Simulation summary

## NaPbBi2 in P4/mmm
r2SCAN+rVV10 results
density: 9.14 g/cm3
E_hull (compound itself excluded from the hull): 23 meV atom⁻¹
cohesion energy: 2.50 eV atom⁻¹
density of states at the Fermi level: 0.40 per eV per atom